HSE06 gives a Ga-on-Mg antisite (Ga_{Mg}) in MgGa2GeN4 [I-42m] a (+/0) charge transition level above the VBM of 3.39 eV and a donor ionization energy (+/0) of 0.03 eV.
HSE06 predicts that magnesium metastannate [Cmcm] (remark: doubtful) has a directionally averaged hole effective mass (harmonic mean) of 1.947 m_e.